Pnnm InS (010) on top of F4̄3m AlAs (110); r²SCAN+rVV10 with HSE06 band edges; valence offset (film less substrate) -0.09 eV; conduction offset (film less substrate) -0.18 eV
F4̄3m CuCl (110) on top of F4̄3m BeSe (110); HSE06 (remark: this method missed its lab check); valence offset (film less substrate) -0.02 eV; conduction offset (film less substrate) -0.99 eV
Fd3̄m MgSc₂S₄ (100) on top of Cmcm InPO₄ (011); r²SCAN+rVV10 with HSE06 band edges; valence offset (film less substrate) 1.87 eV; conduction offset (film less substrate) -0.0517 eV
P6₃/mmc MoTe₂ (0001) on top of I4/mmm Ba₂PbO₄ (001); r²SCAN+rVV10 with HSE06 band edges; valence offset (film less substrate) 0.423 eV; conduction offset (film less substrate) -0.778 eV
Pnma CaTiO₃ (010) on top of C222₁ Y₃TaO₇ (010); r²SCAN+rVV10 with HSE06 band edges; valence offset (film less substrate) -0.482 eV; conduction offset (film less substrate) -1.62 eV
Pnma BaCO₃ (100) on top of R3̄m RbLuSe₂ (101̄4); r²SCAN+rVV10 with HSE06 band edges; valence offset (film less substrate) -2.80 eV; conduction offset (film less substrate) 0.81 eV
Fd3̄m MgIn₂S₄ (100) on top of P3̄1m BaSb₂O₆ (101̄1), coincidence cell 2; r²SCAN+rVV10 with HSE06 band edges; valence offset (film less substrate) 2.42 eV; conduction offset (film less substrate) 0.286 eV
F4̄3m CdSe (100) on top of I4̄2d ZnSnAs₂ (100), coincidence cell 3; r²SCAN+rVV10 with dielectric-dependent hybrid r²SCAN band edges (remark: not checked against measurements); valence offset (film less substrate) -0.95 eV; conduction offset (film less substrate) 0.18 eV